Calculated properties

crystal & space group & method & unit cell volume [Å³] & number of formula units Z \\
\hline
Pb3Ag3AsP2 & P-6 & DFT-PBEsol & 191.3 & 1 \\